Q: What does DFT-r2SCAN give for Ca2Ag5 (Ibam)?
A: The ε2^inter(0.5 eV) is 136, the ε2^inter(0.75 eV) is 57, the ε2^inter(1 eV) is 37, the ε2^inter(1.25 eV) is 19, the ε2^inter(1.5 eV) is 11 and the ε2^inter(2 eV) is 6.5.

Q: What does DFT-r2SCAN give for Y2Pd4GeSi3 (P-4m2)?
A: The ε2^inter(3 eV) is 7.5 and the ε2^inter(5 eV) is 7.4.

Task: estimate the r²SCAN+rVV10 result for Ba2IrBiN (P4/mmm).
Answer: ε2^inter(0.5 eV) 31, ε2^inter(0.75 eV) 17, ε2^inter(1 eV) 12, ε2^inter(1.25 eV) 9.3, ε2^inter(1.5 eV) 7.2 and ε2^inter(2 eV) 4.8

Q: What does DFT-r2SCAN give for LaRuAl4 (Pmma)?
A: The ε2^inter(0.5 eV) is 27, the ε2^inter(0.75 eV) is 19, the ε2^inter(1 eV) is 17, the ε2^inter(1.25 eV) is 22, the ε2^inter(1.5 eV) is 31 and the ε2^inter(2 eV) is 22.

Task: estimate the DFT-r2SCAN result for IrPt3 (P4/nmm).
Answer: ε2^inter(3 eV) 13 and ε2^inter(5 eV) 4.7

Task: estimate the DFT-r2SCAN result for PdCu2Au (P4/mmm).
Answer: ε2^inter(0.5 eV) 41, ε2^inter(0.75 eV) 15, ε2^inter(1 eV) 17, ε2^inter(1.25 eV) 28, ε2^inter(1.5 eV) 24 and ε2^inter(2 eV) 16

Q: What does DFT-r2SCAN give for LaYMg6 (P-6m2)?
A: The ε2^inter(3 eV) is 8.1 and the ε2^inter(5 eV) is 5.4.

Q: What does DFT-r2SCAN give for Co2PdTe4 (Fd-3m)?
A: The ε2^inter(0.5 eV) is 43, the ε2^inter(0.75 eV) is 39, the ε2^inter(1 eV) is 21, the ε2^inter(1.25 eV) is 14, the ε2^inter(1.5 eV) is 18 and the ε2^inter(2 eV) is 18.

Task: estimate the r²SCAN+rVV10 result for ZrPTe (P4/nmm).
Answer: ε2^inter(3 eV) 17 and ε2^inter(5 eV) 12

Q: What does DFT-r2SCAN give for ZrTi2Co3 (P4/mmm)?
A: The ε2^inter(3 eV) is 24 and the ε2^inter(5 eV) is 9.6.

Task: estimate the r²SCAN+rVV10 result for LaGa2Bi (P4/mmm).
Answer: ε2^inter(3 eV) 12 and ε2^inter(5 eV) 6.7

Q: What does DFT-r2SCAN give for LaAu5 (P6/mmm)?
A: The ε2^inter(0.5 eV) is 72, the ε2^inter(0.75 eV) is 53, the ε2^inter(1 eV) is 28, the ε2^inter(1.25 eV) is 19, the ε2^inter(1.5 eV) is 12 and the ε2^inter(2 eV) is 10.